rhombohedral MgCd2Hg2Se5 (magnesium cadmium mercury selenide) (R3m, rhombohedral) | AM05 | volume of the conventional unit cell (hexagonal axes): 853.2 Å³ | number of formula units Z: 3 | volume per atom: 28.44 Å³
monoclinic Sr-Au-Pb compound Sr2AuPb2 (C2/m, monoclinic) | DFT (r2SCAN) | volume of the conventional unit cell: 624.2 Å³ | number of atoms in the cell: 20
RbIrS2 (R-3m) | DFT-PBEsol | volume of the conventional unit cell (hexagonal axes): 245.5 Å³ | number of formula units Z: 3 | volume per atom: 20.46 Å³
CaV5O11 (P-1) | DFT (r2SCAN) | volume of the conventional unit cell: 205.0 Å³ | number of atoms in the cell: 17
triclinic CsGd(CO3)2 (P-1, triclinic) | DFT (r2SCAN) | volume of the conventional unit cell (Z = 4): 571.6 Å³
orthorhombic ordered AlAs0.5Sb0.5 (C222, orthorhombic) | PET-OMat-S (machine-learned potential) | volume of the conventional unit cell (24 atoms): 640.3 Å³
orthorhombic Rb (Fddd, orthorhombic) | DFT (r2SCAN) | volume of the conventional unit cell: 1557 Å³ | number of atoms in the cell: 16
trigonal KNa2LiBe2F8 (P-3, trigonal) | DFT (r2SCAN) | volume of the conventional unit cell: 155.8 Å³ | number of atoms in the cell: 14